[DFT (r2SCAN)] B8O (Cm, No. 8): B/G ratio = 1.08, longitudinal speed of sound = 13.7 km s⁻¹, transverse sound velocity = 8.82 km s⁻¹, average elastic wave velocity vm = 9.69 km s⁻¹, θD = 1482 K, minimal lattice thermal conductivity (k_min) = 4.6 W/(m·K)
[DFT (r2SCAN)] Ti2Rh9Ir (P4/mmm, No. 123) (remark: metallic, and in good metals electrons carry most of the heat): B/G ratio = 1.75, longitudinal speed of sound = 6.25 km s⁻¹, transverse sound velocity = 3.56 km s⁻¹, average elastic wave velocity vm = 3.96 km s⁻¹, θD = 489 K, minimal lattice thermal conductivity (k_min) = 1.3 W/(m·K)
[r2SCAN+U] CaYV2O6 (P21): B/G ratio = 1.92, longitudinal speed of sound = 8.03 km s⁻¹, transverse sound velocity = 4.45 km s⁻¹, average elastic wave velocity vm = 4.96 km s⁻¹, θD = 663 K, minimal lattice thermal conductivity (k_min) = 1.9 W/(m·K)
[DFT (r2SCAN)] Ti3Ni2Cu3 (P-62m) (remark: metallic, and in good metals electrons carry most of the heat): B/G ratio = 2.57, longitudinal speed of sound = 5.75 km s⁻¹, transverse sound velocity = 2.91 km s⁻¹, average elastic wave velocity vm = 3.26 km s⁻¹, θD = 409 K, minimal lattice thermal conductivity (k_min) = 1.1 W/(m·K)
[DFT (r2SCAN)] VS (Cmcm, No. 63): B/G ratio = 1.47, longitudinal speed of sound = 6.49 km s⁻¹, transverse sound velocity = 3.88 km s⁻¹, average elastic wave velocity vm = 4.29 km s⁻¹, θD = 511 K, minimal lattice thermal conductivity (k_min) = 1.3 W/(m·K)
[DFT (r2SCAN)] PdGeF6 (R-3): B/G ratio = 1.32, longitudinal speed of sound = 3.85 km s⁻¹, transverse sound velocity = 2.37 km s⁻¹, average elastic wave velocity vm = 2.61 km s⁻¹, θD = 335 K, minimal lattice thermal conductivity (k_min) = 0.89 W/(m·K)
[DFT (r2SCAN)] Cs3KZn2Sn2 (Pm): B/G ratio = 2.44, longitudinal speed of sound = 2.26 km s⁻¹, transverse sound velocity = 1.17 km s⁻¹, average elastic wave velocity vm = 1.31 km s⁻¹, θD = 112 K, minimal lattice thermal conductivity (k_min) = 0.21 W/(m·K)
[DFT (r2SCAN)] Cs2TiGe3O9 (P63/m, No. 176): B/G ratio = 1.55, longitudinal speed of sound = 5.27 km s⁻¹, transverse sound velocity = 3.10 km s⁻¹, average elastic wave velocity vm = 3.44 km s⁻¹, θD = 409 K, minimal lattice thermal conductivity (k_min) = 1.0 W/(m·K)
[r2SCAN+rVV10] Sb2SeS2 (R-3m, No. 166): B/G ratio = 1.67, longitudinal speed of sound = 3.57 km s⁻¹, transverse sound velocity = 2.06 km s⁻¹, average elastic wave velocity vm = 2.29 km s⁻¹, θD = 232 K, minimal lattice thermal conductivity (k_min) = 0.50 W/(m·K)
[r2SCAN+rVV10] C34H26Co2N8O10 (P-1, No. 2): B/G ratio = 2.70, longitudinal speed of sound = 4.61 km s⁻¹, transverse sound velocity = 2.29 km s⁻¹, average elastic wave velocity vm = 2.57 km s⁻¹, θD = 351 K, minimal lattice thermal conductivity (k_min) = 1.1 W/(m·K)
[DFT (r2SCAN)] Zr4NiPt (I422, No. 97) (remark: metallic, and in good metals electrons carry most of the heat): B/G ratio = 7.02, longitudinal speed of sound = 4.27 km s⁻¹, transverse sound velocity = 1.48 km s⁻¹, average elastic wave velocity vm = 1.68 km s⁻¹, θD = 186 K, minimal lattice thermal conductivity (k_min) = 0.56 W/(m·K)
[DFT (r2SCAN)] ZrNi6Zn5 (P2/m, No. 10) (remark: metallic, and in good metals electrons carry most of the heat): B/G ratio = 3.16, longitudinal speed of sound = 5.17 km s⁻¹, transverse sound velocity = 2.44 km s⁻¹, average elastic wave velocity vm = 2.75 km s⁻¹, θD = 354 K, minimal lattice thermal conductivity (k_min) = 1.0 W/(m·K)
[r2SCAN+rVV10] C6H4CuN2O10 (C2/c, No. 15): B/G ratio = 2.01, longitudinal speed of sound = 4.30 km s⁻¹, transverse sound velocity = 2.35 km s⁻¹, average elastic wave velocity vm = 2.62 km s⁻¹, θD = 368 K, minimal lattice thermal conductivity (k_min) = 1.1 W/(m·K)
[r2SCAN+rVV10] BiSe2 (C2/m, No. 12): B/G ratio = 2.02, longitudinal speed of sound = 2.68 km s⁻¹, transverse sound velocity = 1.46 km s⁻¹, average elastic wave velocity vm = 1.63 km s⁻¹, θD = 160 K, minimal lattice thermal conductivity (k_min) = 0.34 W/(m·K)
[r2SCAN+rVV10] Sb2Te2S (R-3m, No. 166): B/G ratio = 1.59, longitudinal speed of sound = 3.14 km s⁻¹, transverse sound velocity = 1.84 km s⁻¹, average elastic wave velocity vm = 2.04 km s⁻¹, θD = 195 K, minimal lattice thermal conductivity (k_min) = 0.39 W/(m·K)
[DFT (r2SCAN)] ScNi2Ge2Si (I4/mmm, No. 139) (remark: metallic, and in good metals electrons carry most of the heat): B/G ratio = 2.15, longitudinal speed of sound = 5.89 km s⁻¹, transverse sound velocity = 3.15 km s⁻¹, average elastic wave velocity vm = 3.52 km s⁻¹, θD = 425 K, minimal lattice thermal conductivity (k_min) = 1.1 W/(m·K)